{"compound": "Rb2KTaSe4", "space_group": "Fddd, No. 70", "method": "DFT (r2SCAN)", "total spin moment [μB/formula unit]": 0.00}